Ta3Cr (Immm)
functional: DFT-r2SCAN
energy above hull: 96 meV/atom
cohesive energy: 6.75 eV/atom
states at Fermi level: 0.91 per eV per atom
unenhanced Sommerfeld coefficient: 8.64 mJ/(mol K²)
density: 15.03 g/cm³
formation energy with spin-orbit coupling: 0.079 eV/atom

CaYIrPd (F-43m, #216)
functional: DFT-r2SCAN
energy above hull: 77 meV/atom
cohesive energy: 5.07 eV/atom
states at Fermi level: 0.15 per eV per atom
unenhanced Sommerfeld coefficient: 1.44 mJ/(mol K²)
density: 8.75 g/cm³
formation energy with spin-orbit coupling: -0.687 eV/atom

ZrIrZn11 (C2/m)
functional: DFT-r2SCAN
energy above hull: 58 meV/atom
cohesive energy: 2.44 eV/atom
states at Fermi level: 0.29 per eV per atom
unenhanced Sommerfeld coefficient: 8.8 mJ/(mol K²)
density: 8.71 g/cm³
formation energy with spin-orbit coupling: -0.203 eV/atom

ZrCo4As2 (P42/mnm, #136)
functional: DFT-r2SCAN
energy above hull: 41 meV/atom
cohesive energy: 4.73 eV/atom
states at Fermi level: 0.39 per eV per atom
unenhanced Sommerfeld coefficient: 6.44 mJ/(mol K²)
density: 8.50 g/cm³

CsRbPo5 (Cm, #8)
functional: r²SCAN+rVV10
energy above hull: 2 meV/atom
cohesive energy: 2.56 eV/atom
states at Fermi level: 0.05 per eV per atom
unenhanced Sommerfeld coefficient: 0.91 mJ/(mol K²)
density: 6.91 g/cm³
formation energy with spin-orbit coupling: -0.528 eV/atom

Nb15In (Pm-3m, #221)
functional: PBEsol+DMFT
electronic heat capacity coefficient γ: 49.20 mJ/(mol K²)

Li5Ni4AlTi2O12 (C2, #5)
functional: harmonic phonons (r²SCAN, with PBEsol+U's Born charges)
ratio of the lowest phonon gap's upper edge to its lower (1 if there is no gap) by r2SCAN: 1
zero-point energy by r2SCAN: 70.5 meV per atom
vibrational entropy at 298 K by r2SCAN: 372 J/(mol K)
harmonic heat capacity at 298 K by r2SCAN: 449 J/(mol K)
harmonic heat capacity per volume at 298 K by r2SCAN: 3.64 MJ/(m³·K)

MnCo5Al4 (P4/mmm)
functional: DFT-r2SCAN
energy above hull: 16 meV/atom
cohesive energy: 4.57 eV/atom
states at Fermi level: 0.26 per eV per atom
unenhanced Sommerfeld coefficient: 6.1 mJ/(mol K²)
density: 6.65 g/cm³

Ag2Au3Sb (Cmmm, #65)
functional: DFT-r2SCAN
energy above hull: 87 meV/atom
cohesive energy: 3.08 eV/atom
states at Fermi level: 0.27 per eV per atom
unenhanced Sommerfeld coefficient: 3.78 mJ/(mol K²)
density: 13.73 g/cm³
formation energy with spin-orbit coupling: 0.027 eV/atom

MoRuGe (11-20) (P-6m2, #187), 4.2 Å film
functional: PBEsol+DMFT
electronic heat capacity coefficient γ: 6.636 mJ/(mol K²)

Ca12Be17O29 (F-43m, #216)
functional: DFT-r2SCAN
vibrational entropy (50 K): 17 J/(mol K)
vibrational entropy (100 K): 128 J/(mol K)
vibrational entropy (200 K): 464 J/(mol K)
vibrational entropy (298 K): 789 J/(mol K)
vibrational entropy (600 K): 1578 J/(mol K)
vibrational entropy (1000 K): 2256 J/(mol K)

Ti3MoCuNi (I4/mmm, #139), -1% biaxial strain in the (110) plane
functional: PBEsol+DMFT
electronic heat capacity coefficient γ: 21.042 mJ/(mol K²)